Computed values

## lithium silver palladium hydride Li3AgPd2H4 (Amm2, No. 38)
PET-MAD-S 1.6 (machine-learned potential) results
conventional cell volume (Z = 2): 205.5 Å³
volume per atom: 10.28 Å³

## intermetallic Mn2Fe2Co (R3m, No. 160)
r2SCAN meta-GGA results
conventional cell volume (hexagonal axes): 190.3 Å³
number of formula units Z: 3
volume per atom: 12.69 Å³

## LuFe2B2 (I4/mmm)
r2SCAN meta-GGA results
conventional cell volume (Z = 2): 110.0 Å³

## intermetallic SrCuGa (P63/mmc, No. 194)
r2SCAN meta-GGA results
conventional cell volume (6 atoms): 142.5 Å³

## intermetallic LiScCuAl (F-43m, No. 216)
HSE12s results
conventional cell volume (Z = 4): 246.1 Å³

## lanthanum magnesium phosphide LaMg2P2 (P-3m1, No. 164)
r2SCAN meta-GGA results
conventional cell volume: 111.7 Å³
number of atoms in the cell: 5

## Rb2K3AuO2Te (Pmm2)
r2SCAN meta-GGA results
conventional cell volume (Z = 1): 283.0 Å³
volume per atom: 31.45 Å³

## nickel silver antimonide Ni4AgSb (C2/m, No. 12)
r²SCAN+rVV10 results
conventional cell volume (Z = 2): 154.2 Å³

## yttrium ruthenium silicide YRu2Si2 (I4/mmm, No. 139)
r2SCAN meta-GGA results
conventional cell volume: 165.5 Å³
number of formula units Z: 2

## In3Al2GaN6 (P31m)
DFT-LDA results
conventional cell volume: 152.5 Å³
number of formula units Z: 1

## Ge1 O1 Se1 (Cmc21, No. 36)
r²SCAN+rVV10 results
conventional cell volume (Z = 4): 250.2 Å³
volume per atom: 20.85 Å³

## intermetallic K4CdZnSn2 (Cm, No. 8)
PET-OMAD-S (machine-learned potential) results
conventional cell volume: 1698 Å³
number of atoms in the cell: 48
volume per atom: 35.37 Å³

## LiSc3Pt4 (P4/mmm)
r²SCAN+rVV10 results
conventional cell volume (8 atoms): 130.9 Å³
volume per atom: 16.36 Å³

## As1 H2 O10 P1 Zn4 (P1, No. 1)
MACE-MPA-0 (machine-learned potential) results
conventional cell volume: 213.4 Å³
number of formula units Z: 1

## Zn5SeTe4 (R3m)
r2SCAN meta-GGA results
conventional cell volume (hexagonal axes, 30 atoms): 820.7 Å³

## stibnite Sb2S3 (Pnma, No. 62)
rVV10 results
conventional cell volume (20 atoms): 509.4 Å³

## bcc Ag
DFT (PBEsol) results
conventional cell volume (2 atoms): 33.44 Å³

## intermetallic NbFeCo3Cu3 (P-4m2, No. 115)
DFT (PBEsol) results
conventional cell volume: 92.21 Å³
number of atoms in the cell: 8
volume per atom: 11.53 Å³

## cubic antiperovskite Ca3PN
r2SCAN meta-GGA results
conventional cell volume (Z = 1): 103.8 Å³

## Br1 Cl2 Ga1 (C2/m, No. 12)
DFT-LDA results
conventional cell volume (16 atoms): 443.2 Å³
volume per atom: 27.70 Å³

## Cu16HgZn7Si8S32 (Cm)
r²SCANh results
conventional cell volume: 2319 Å³
number of atoms in the cell: 128

## intermetallic MoBe (Pm-3m, No. 221)
r2SCAN meta-GGA results
conventional cell volume: 23.90 Å³
number of atoms in the cell: 2

## SrMn2SiGe (Cmcm)
r2SCAN meta-GGA results
conventional cell volume: 404.3 Å³
number of formula units Z: 4
volume per atom: 20.22 Å³

## RbAuS (Cmcm)
HSE06 hybrid DFT results
conventional cell volume (12 atoms): 381.1 Å³

## cinnabar (HgS)
PBEsol+D3 results
conventional cell volume (Z = 3): 121.4 Å³

## Pt4AgTiCu4 (Pmmm)
DFT (PBEsol) results
conventional cell volume (10 atoms): 137.4 Å³

## Ge2 Rh3 Si1 Ti3 (P-62m, No. 189)
r2SCAN meta-GGA results
conventional cell volume: 132.7 Å³
number of formula units Z: 1
volume per atom: 14.74 Å³

## P2 Se6 Sn2 (P21/c, No. 14)
r2SCAN meta-GGA results
conventional cell volume: 539.0 Å³
number of formula units Z: 2
volume per atom: 26.95 Å³

## magnesium yttrium silver silicide MgYAg2Si2 (P-3m1, No. 164)
SCAN results
conventional cell volume (Z = 1): 110.3 Å³

## vanadium tungsten silicide V12WSi3 (Pmmm, No. 47)
r2SCAN meta-GGA results
conventional cell volume (Z = 1): 209.8 Å³

## Fe1 O3 Sb1 (Cmc21, No. 36)
r²SCAN+U results
conventional cell volume: 274.2 Å³
number of formula units Z: 4
volume per atom: 13.71 Å³

## Cu2 Ge1 Mn1 S4 (I-42m, No. 121)
r2SCAN meta-GGA results
conventional cell volume: 303.6 Å³
number of atoms in the cell: 16
volume per atom: 18.98 Å³